Computed values

Li4MnOBr4 (space group P3m1) by DFT (r2SCAN) → maximum on-site magnetic moment 4.16 Bohr magnetons, saturation magnetic polarisation Js 0.00 T, energy of the lowest non-ferromagnetic order relative to the ferromagnetic state -73 meV per magnetic atom
orthorhombic Sr₇Ti₉P₄O₁₆ (space group Amm2) by DFT (r2SCAN) → maximum on-site magnetic moment 0.36 Bohr magnetons, saturation magnetic polarisation Js 0.00 T, abs(P(EF)) 0.0 %, energy of the lowest non-ferromagnetic order relative to the ferromagnetic state -11 meV per magnetic atom
trigonal Fe₁₃Mo₃O₂₄ (space group P3̄m1) by r2SCAN+U (remark: the magnetic order is undecided) → maximum on-site magnetic moment 3.91 Bohr magnetons
tetragonal Li₂MnCl₆ (space group P4₂/mnm) by DFT (PBE) → maximum on-site magnetic moment 2.73 Bohr magnetons, saturation magnetic polarisation Js 0.18 T, energy of the lowest non-ferromagnetic order relative to the ferromagnetic state 1 meV per magnetic atom